DFT results

film of TaON(111̄) (P2₁/c) on Ca₂GeO₄(101) (Pnma) by r²SCAN+rVV10 -> work of separation 1.39 J/m², shortest distance across 2.05 Å, interface dipole 3.46 eV